Calculated properties

WTe2(001)/SnS2(0001)
functional: r2SCAN+rVV10
remark: this method failed a lab check: work of separation
interfacial work of separation: 0.286 J m-2

BaTe(100)/Si(100)
functional: r2SCAN+rVV10
interfacial work of separation: 0.671 J m-2
minimum atom–atom distance between film and substrate: 2.61 Å
interface dipole Δ: -1.71 eV